intermetallic LaHfIr₂ (space group Cmcm) | r²SCAN+rVV10 | unit-cell volume (16 atoms) 327.4 Å³ | volume per atom 20.46 Å³